Calculations on B2AsSb (P-4m2) (+3.6% (001) biaxial strain) with PBEsol yield a bulk modulus K of 96 GPa. Calculations on rocksalt CsI with LDA yield a bulk modulus K of 13 GPa. As measured, CsI (Pm-3m) has a bulk modulus of 12.5 GPa (piston volume). Calculations on ScPb2 (Cmcm) with r²SCAN yield a bulk modulus K of 60 GPa. With PET-OMAD-S (machine-learned potential), we obtain for SrCd2As2 (P-3m1) a bulk modulus K of 52 GPa. Calculations on WReB (Ima2) with r²SCAN yield a bulk modulus K of 376 GPa. With r2SCAN+rVV10, we obtain for CsSnI2Br (Pnma) a bulk modulus K of 20 GPa. Calculations on MgTi2Rh4Pd5 (P4/mmm) with r²SCAN yield a bulk modulus K of 192 GPa. Calculations on YScGaN3 (P3m1) with PET-OMat-S+D3(BJ) (machine-learned potential) yield a bulk modulus K of 183 GPa. Calculations on ZrCuGe (Pnma) with r²SCAN yield a bulk modulus K of 146 GPa. Calculations on B1 RbF with PBEsol yield a bulk modulus K of 29 GPa. Experiment gives it a bulk modulus of 26.7 GPa (ultrasonic). With r²SCAN, we obtain for TaRuSb (F-43m) a bulk modulus K of 192 GPa. Calculations on Ti2OsIr (P4/mmm) with r²SCAN yield a bulk modulus K of 253 GPa. Calculations on Sc2ClF5 (P2/m) with r2SCAN+rVV10 yield a bulk modulus K of 42 GPa. Calculations on SrCeF6 (P21/m) (nonmagnetic calculation) with r²SCAN yield a bulk modulus K of 70 GPa. Calculations on Na2Te (Fm-3m) with PBEsol yield a bulk modulus K of 20 GPa. Calculations on elpasolite K2NaAlF6 with PBEsol yield a bulk modulus K of 50 GPa. Calculations on Heusler LuCu2In (Fm-3m) with PET-OMAD-S (machine-learned potential) yield a bulk modulus K of 95 GPa. With PBEsol, we obtain for ZnSiN2 (P3m1) (+2% (10-10) biaxial strain) a bulk modulus K of 157 GPa. With PET-OMAD-S (machine-learned potential), we obtain for ThCr2Si2-type SrCo2Si2 a bulk modulus K of 88 GPa. With r2SCAN+rVV10, we obtain for CsAg3HgTe3 (Cmme) a bulk modulus K of 31 GPa. With PBEsol, we obtain for O3-NaRhO2 (R-3m) (+1% (11-20) biaxial strain) a bulk modulus K of 121 GPa. With PBE, we obtain for Cu3Co4O12 (Im-3) a bulk modulus K of 157 GPa. Calculations on YAlSi (I41md) with r²SCAN yield a bulk modulus K of 92 GPa. Calculations on Mo3TiN4 (Pm-3m) with PBEsol yield a bulk modulus K of 347 GPa.